First-principles data

- AgCu2F8 (P21/c): DFT (r2SCAN) stiffness coefficient c44 11.2 GPa, stiffness coefficient c55 7.0 GPa, stiffness coefficient c66 19.2 GPa, stiffness coefficient c15 -4.1 GPa, stiffness coefficient c25 1.4 GPa, stiffness coefficient c35 4.4 GPa
- MgPd12Au3 (P4/mmm, No. 123): DFT (r2SCAN) ρλ figure of merit along the worst transport axis 9.68 ×10⁻¹⁶ Ω m², transport spin polarisation 10 %
- TlUCl4 (C2/c, No. 15): hybrid DFT (HSE06) calculated Eg 0.84 eV
- NbWMo2 (Immm, No. 71): DFT (r2SCAN) DOS at EF 0.41 per eV per atom